DFT results

[r²SCAN+rVV10] iridium indium antimonide (IrIn31Sb32) [C2, no. 5]: magnetic moment per formula unit = 0.00 μB
[r²SCAN] Cu15O20As2 [P-1, no. 2]: total spin moment = 0.00 μB per formula unit
[r²SCAN] scandium zirconium germanide (ScZr2Ge2) [P4/mbm, no. 127]: net magnetic moment = 0.87 μB per formula unit
[MS2] molybdenum ruthenium iridium oxide (MoRu2IrO8) [Pm, no. 6] (remark: another spin order may be lower): magnetic moment = 1.05 μB per formula unit
[PBEsol+SOC] AuNiO2 [R-3m]: total magnetic moment per formula unit = 0.89 μB
[HSE06] TbS3H3 [P63/m, no. 176] (remark: 4f moments left out): net magnetic moment = 0.00 μB/formula unit
[r²SCAN] LiNbFe2P2 [P4/nmm]: total spin moment = 0.00 μB per formula unit
[r²SCAN] calcium yttrium antimonide (Ca3Y2Sb4) [R3, no. 146]: net magnetic moment = 0.00 μB/formula unit